DFT results

## TiVB6 (Cm)
PBEsol+DMFT results
Sommerfeld coefficient γ: 4.928 mJ/(mol K²)

## YNi2Sn2 (I4/mmm)
r2SCAN results
energy above the convex hull: 77 meV/atom
cohesive energy: 4.43 eV/atom
density of states at the Fermi level: 0.63 per eV per atom
bare Sommerfeld coefficient: 7.45 mJ/(mol K²)
ρ_calc: 7.54 g/cm^3
DFT+SOC formation energy: -0.440 eV/atom

## cubic La3OSn (Pm-3m)
PBEsol results
wavenumber of the lowest-lying optical phonon at the Brillouin zone centre (negative if imaginary): 98.69 1/cm
coefficient of linear expansion at 300 K averaged over the three principal axes: 11.02 ppm/K
mean Gruneisen parameter ⟨γ⟩ (300 K): 1.604
Cp at 300 K: 122.70 J/(mol K)
third-law entropy at 298.15 K: 202.80 J/(mol K)

## tetragonal Co8LaSi5 (I4/mcm)
r2SCAN results
energy above the convex hull: 33 meV/atom
cohesive energy: 5.06 eV/atom
density of states at the Fermi level: 0.35 per eV per atom
bare Sommerfeld coefficient: 11.8 mJ/(mol K²)
ρ_calc: 7.14 g/cm^3